Simulation summary

Formula  Space group  System  expt.  Method  Remark  Result
YRh3Ga2  P6/mmm  -  -  r2SCAN meta-GGA  -  mass density 8.83 g/cm³; cohesive energy of the solid 5.19 eV/atom; DOS at the Fermi level 0.51 per eV per atom
CaF2-type cobalt disilicide  -  ε_[110] = +2%, uniaxial  -  DFT (PBEsol)  without LO-TO splitting  highest optical phonon frequency at Γ 350 cm⁻¹
orthorhombic Li$_{4}$MgWN$_{4}$  Pmmn  -  -  a learned potential, on a structure that the potential relaxed and DFT didn't  -  mean atomic volume of the structure optimised with a machine-learned potential and not with DFT 11.02 Å³/atom; energy of formation ΔE$_{f}$ from a machine-learned interatomic potential at the geometry optimized with that potential rather than DFT -0.832 eV/atom; machine-learned force field energy above the hull of competing phases (MLFF-optimised geometry, not optimised by DFT) 23 meV per atom
TlOH·H2O  Pc  -  -  rev-vdW-DF2, at 0 K, by one route  -  spontaneous polarization 30.2 μC cm⁻²
rhombohedral lead scandium tantalate  R3  -  -  r²SCAN+rVV10  -  magnetization M 0.0 μB per atom
cubic Lu$_{2}$CdO$_{4}$  Fd$\bar{3}$m  -  -  HSE06 hybrid DFT  -  magnetization M 0.0 μB per atom
tetragonal MnAl$_{2}$  I4/mmm  NM calculation  -  r2SCAN meta-GGA  -  mass density 4.66 g/cm³; cohesive energy of the solid 3.53 eV/atom; DOS at the Fermi level 2.24 per eV per atom
zinc-blende cadmium sulphide  F$\bar{4}$3m  -  band gap = 2.42 eV (sphalerite, 298 K)  HSE06 hybrid DFT  -  calculated minimum vertical band gap 1.880 eV